orthorhombic Sn2PdMg4 in Cmmm by DFT-r2SCAN => width of hyperbolic range 0.00 eV, mean interband ε2 from 800 to 2500 nm 37
tetragonal MnCdCu2S4 in I-42m by DFT-r2SCAN => width of hyperbolic range 0.00 eV, mean interband ε2 from 800 to 2500 nm 12